Calculated properties

Sc2Fe3Ir in R-3m
functional: DFT-r2SCAN
net moment per formula unit: 6.59 μB

Co3Ni in R-3m
functional: DFT-HSE06
magnetic moment per formula unit: 6.59 μB

KBaP in P-62m
functional: r2SCAN+rVV10
total spin moment: 0.00 μB/formula unit

MnIr3Al2 in P4/mmm
functional: DFT-r2SCAN
remark: not the ground state
total spin moment: 4.37 μB/formula unit

CoNi2 in Pnma
functional: DFT-r2SCAN
total spin moment per formula unit: 3.32 μB

Na3As-type Rb3Sb
functional: DFT-PBE
total spin moment per formula unit: 0.00 μB

ScCo in Pm-3m
functional: DFT-PBEsol
magnetic moment: 0.09 μB/formula unit

FeMn2CoAl2 in I4/mmm
functional: WC
remark: another spin order may be lower
net magnetic moment: 8.18 μB/formula unit

Lu2CrAlO6 in P4/mmm
functional: WC+U
remark: not the ground state
net magnetic moment per formula unit: 3.0 μB

BiPtAlSe4 in P-1
functional: r2SCAN+rVV10
magnetic moment: 0.00 μB/formula unit

Tl2CdBr4 in P4_2/mcm
functional: DFT-r2SCAN
total spin moment: 0.00 μB/formula unit

ZnGa2Se4 in P-42c
functional: DFT-r2SCAN
net magnetic moment: 0.00 μB per formula unit

Li4ZnO3 in I-4m2
functional: r2SCAN+D4
magnetic moment per formula unit: 0.00 μB

Ti16Ge5N12 in P-6m2
functional: DFT-PBEsol
net magnetic moment per formula unit: 0.00 μB

ScSbS3 in P2_1/m
functional: DFT-HSE06
total spin moment: 0.00 μB/formula unit

SrBeAl(BO3)2F in R3
functional: DFT-r2SCAN
net magnetic moment per formula unit: 0.00 μB

Pa2CuSn6 in Fm-3m
functional: DFT-r2SCAN
net moment: 0.00 μB per formula unit

HgAl2SiAs4 in P-42m
functional: r2SCAN+rVV10
net moment: 0.00 μB per formula unit

RuFe5Pt2 in Cmmm
functional: DFT (LDA)
remark: another spin order may be lower
magnetic moment per formula unit: 12.55 μB

HfTiSb in I4/mmm
functional: DFT-r2SCAN
net magnetic moment: 0.00 μB/formula unit

Cu2ZnTiS4 in P-42m
functional: HSEsol
total spin moment: 0.00 μB/formula unit

K3Nb6O16 in C2/m
functional: DFT-r2SCAN
magnetic moment: 0.00 μB per formula unit

NaLiNi4O6 in P-3m1
functional: DFT-r2SCAN
remark: another spin order may be lower
net moment per formula unit: 6.0 μB

SrAu4S3 in I4/m
functional: DFT-r2SCAN
total magnetic moment per formula unit: 0.00 μB